At the r²SCAN+rVV10 level, triclinic Er(IO3)3·2H2O (P-1, #2) (remark: 4f levels left out) shows an energy above hull (E_hull) of 0.0 meV atom⁻¹, a ρ of 5.23 g cm⁻³ and a formation enthalpy with spin-orbit coupling of -1.116 eV per atom.
At the r²SCAN+U level, monoclinic Rb2KNpF6 (P2_1/c, #14) shows an energy above hull (E_hull) of 48 meV atom⁻¹ and a ρ of 4.43 g cm⁻³.
At the DFT (r2SCAN) level, orthorhombic Na2PbNpF8 (Pmmm, #47) shows an energy above hull (E_hull) of 26 meV atom⁻¹, a cohesion energy of 4.68 eV per atom, a ρ of 5.98 g cm⁻³ and a formation enthalpy with spin-orbit coupling of -3.284 eV per atom.
At the r²SCAN+rVV10 level, orthorhombic PuOCl2 (Immm, #71) shows an energy above hull (E_hull) of 93 meV atom⁻¹, a cohesion energy of 4.91 eV per atom, a ρ of 5.85 g cm⁻³ and a formation enthalpy with spin-orbit coupling of -2.642 eV per atom.
According to r²SCAN+rVV10, orthorhombic Sr3PbTe4 (Pmmm, #47) has an energy above hull (E_hull) of 12 meV atom⁻¹, a cohesion energy of 4.01 eV per atom, a ρ of 5.59 g cm⁻³ and a formation enthalpy with spin-orbit coupling of -1.608 eV per atom.
At the DFT (r2SCAN) level, rhombohedral Na3PdSc3O8 (R-3m, #166) shows an energy above hull (E_hull) of 9 meV atom⁻¹, a cohesion energy of 5.42 eV per atom and a ρ of 3.98 g cm⁻³.
According to DFT (r2SCAN), Cu2PdF8 (P21/c) has an energy above hull (E_hull) of 27 meV atom⁻¹, a cohesion energy of 3.37 eV per atom and a ρ of 4.66 g cm⁻³.
At the r²SCAN+U level, triclinic V4O5F7 (P1, #1) shows an energy above hull (E_hull) of 10 meV atom⁻¹ and a ρ of 3.51 g cm⁻³.
According to r²SCAN+rVV10, trigonal BaMgBiH (P3m1, #156) has an energy above hull (E_hull) of 0.0 meV atom⁻¹, a cohesion energy of 3.04 eV per atom, a ρ of 5.85 g cm⁻³ and a formation enthalpy with spin-orbit coupling of -0.795 eV per atom.
According to r²SCAN+rVV10, monoclinic Rb2Sc2PaSe6 (C2/m, #12) has an energy above hull (E_hull) of 0.0 meV atom⁻¹, a cohesion energy of 4.83 eV per atom, a ρ of 4.75 g cm⁻³ and a formation enthalpy with spin-orbit coupling of -1.812 eV per atom.
According to DFT (r2SCAN), RbNa2Cu3As2 (R-3m) has an energy above hull (E_hull) of 0.0 meV atom⁻¹, a cohesion energy of 2.94 eV per atom and a ρ of 4.54 g cm⁻³.
According to DFT (r2SCAN), PbTiO3 (C2/c) has an energy above hull (E_hull) of 44 meV atom⁻¹, a cohesion energy of 5.71 eV per atom, a ρ of 6.34 g cm⁻³ and a formation enthalpy with spin-orbit coupling of -2.443 eV per atom. Measurements on PbTiO3 (P4mm) find a formation enthalpy of -1195 kJ/mol (298 K). Measurements on PbTiO3 (tetragonal, P4mm) find a density of 7.95 g/cm³ (single crystal, 293 K).
At the r²SCAN+rVV10 level, cubic Cs2SCl6 (Fm-3m, #225) shows an energy above hull (E_hull) of 0.0 meV atom⁻¹, a cohesion energy of 2.70 eV per atom and a ρ of 3.27 g cm⁻³.
According to r²SCAN+rVV10, C12H12Br2Cl2CuN2 (P-1) has an energy above hull (E_hull) of 234 meV atom⁻¹, a cohesion energy of 4.63 eV per atom and a ρ of 2.17 g cm⁻³.
According to DFT (r2SCAN), orthorhombic La2O2(CO3) (Cmcm, #63) has an energy above hull (E_hull) of 22 meV atom⁻¹, a cohesion energy of 6.74 eV per atom and a ρ of 5.33 g cm⁻³.
At the DFT (r2SCAN) level, tetragonal NdOBr (P4/nmm, #129) (remark: 4f levels left out) shows an energy above hull (E_hull) of 0.0 meV atom⁻¹ and a ρ of 6.05 g cm⁻³.
At the r²SCAN+U level, orthorhombic SrCaMnTiO6 (Pma2, #28) shows an energy above hull (E_hull) of 30 meV atom⁻¹ and a ρ of 4.86 g cm⁻³.
At the r²SCAN+U+rVV10 level, Mn(NH3)2Cl2 (C2/m) shows an energy above hull (E_hull) of 0.0 meV atom⁻¹ and a ρ of 2.14 g cm⁻³.
At the r²SCAN+U level, triclinic Na2Ce3Br8 (P1, #1) shows an energy above hull (E_hull) of 42 meV atom⁻¹ and a ρ of 4.24 g cm⁻³.
At the r²SCAN+rVV10 level, C15H12AuNO2 (P-1) shows an energy above hull (E_hull) of 263 meV atom⁻¹, a cohesion energy of 5.14 eV per atom, a ρ of 2.29 g cm⁻³ and a formation enthalpy with spin-orbit coupling of -0.045 eV per atom.
According to r²SCAN+rVV10, orthorhombic Tl3PaS4 (Cmmm, #65) has an energy above hull (E_hull) of 0.0 meV atom⁻¹, a cohesion energy of 4.32 eV per atom, a ρ of 7.17 g cm⁻³ and a formation enthalpy with spin-orbit coupling of -0.988 eV per atom.
At the r²SCAN+rVV10 level, triclinic C12H8I4N2O2Ru (P-1, #2) shows an energy above hull (E_hull) of 183 meV atom⁻¹, a cohesion energy of 4.97 eV per atom, a ρ of 2.97 g cm⁻³ and a formation enthalpy with spin-orbit coupling of -0.179 eV per atom.
According to r²SCAN+rVV10, orthorhombic YSeBr (Pmmn, #59) has an energy above hull (E_hull) of 0.0 meV atom⁻¹, a cohesion energy of 5.02 eV per atom and a ρ of 4.48 g cm⁻³.
At the DFT (r2SCAN) level, marcasite LiO2 (Pnnm, #58) shows an energy above hull (E_hull) of 40 meV atom⁻¹, a cohesion energy of 3.41 eV per atom and a ρ of 2.41 g cm⁻³.